Y2Pt2Ag in Immm, #71 by HSE06 -> ΔHf -1.06 eV per atom
Sc2SiSe in R-3m, #166 by r2SCAN -> ΔHf -1.33 eV per atom